r²SCAN gives YZrGe [P4/nmm, no. 129] a volume of the conventional unit cell (6 atoms) of 139.3 Å³ and a volume per atom of 23.22 Å³.
r²SCAN gives Ba6PdPt2Au [R3, no. 146] a volume of the conventional unit cell (hexagonal axes) of 1214 Å³ and a number of atoms in the cell of 30.
r2SCAN+U predicts that Al2V3O6 [C2/m, no. 12] has a unit cell volume (22 atoms) of 211.4 Å³.
PBEsol gives body-centered cubic columbium a conventional cell volume (2 atoms) of 34.87 Å³.
PBEsol gives SrZrPt2 [P4/mmm, no. 123] a volume of the unit cell (Z = 1) of 84.73 Å³.
HSE06+D3 gives ErH2(BH4) [Pban, no. 50] a cell volume of 130.7 Å³ and a number of formula units Z of 2.
r2SCAN+U predicts that Na3Ni2GaO6 [C2/m, no. 12] has a volume of the conventional unit cell (Z = 2) of 239.3 Å³.
PBEsol gives CaInGaTe2S2 [P1, no. 1] a cell volume V of 199.9 Å³, a number of atoms in the cell of 7 and a volume per atom of 28.56 Å³.
r²SCAN gives Cr3AlN [Pm-3m, no. 221] a cell volume of 54.88 Å³ and a number of formula units Z of 1.
PBE+D3(BJ) gives Mo3ReS8 [Pmm2, no. 25] a unit cell volume of 205.5 Å³, a number of formula units Z of 1 and a volume per atom of 17.12 Å³.
r²SCAN gives FrTaN2 [I-42d, no. 122] a unit-cell volume (Z = 4) of 353.4 Å³.
r²SCAN gives LiCu2Ge [Fm-3m] a unit-cell volume (16 atoms) of 198.6 Å³ and a volume per atom of 12.41 Å³.
r2SCAN+rVV10 predicts that CdThV2O8 [I-4m2, no. 119] has a unit cell volume of 332.4 Å³, a number of formula units Z of 2 and a volume per atom of 13.85 Å³.
r²SCAN predicts that TiW3CN3 [P3m1, no. 156] has a volume of the conventional unit cell of 81.25 Å³, a number of atoms in the cell of 8 and a volume per atom of 10.16 Å³.
r²SCAN gives La3Au4Zn7 [C2/m, no. 12] a volume of the unit cell of 561.4 Å³ and a number of formula units Z of 2.
r2SCAN+rVV10 predicts that β-V2O5 [P21/m] has a unit cell volume of 156.0 Å³ and a number of atoms in the cell of 14.
HSE06 predicts that SrMg7O8 [P3m1] has a volume of the unit cell of 205.8 Å³, a number of atoms in the cell of 16 and a volume per atom of 12.86 Å³.
MACE-MPA-0 (machine-learned potential) gives LaPbAlTiO6 [P4_2/mmc, no. 131] a conventional cell volume of 237.0 Å³, a number of atoms in the cell of 20 and a volume per atom of 11.85 Å³.
rigid-ion Morse (force field) gives kyanite (Al2SiO5) a volume of the conventional unit cell (Z = 4) of 290.8 Å³.
PBE predicts that alpha-quartz silicon(IV) oxide [P3_221, no. 154] has a volume of the conventional unit cell of 120.9 Å³ and a number of formula units Z of 3.
PBE+D3(BJ) predicts that hawleyite (cadmium monosulfide) has a cell volume V of 202.7 Å³ and a number of atoms in the cell of 8.
PET-OMAD-S (machine-learned potential) gives Pb3WO6 [Fm-3m] a unit-cell volume of 626.0 Å³, a number of formula units Z of 4 and a volume per atom of 15.65 Å³.
MACE-MPA-0 (machine-learned potential) gives AlGaAs2 [Ima2, no. 46] a unit cell volume of 753.2 Å³ and a number of formula units Z of 8.
PBEsol predicts that HfPt [P4/nmm, no. 129] has a unit cell volume of 73.56 Å³, a number of formula units Z of 2 and a volume per atom of 18.39 Å³.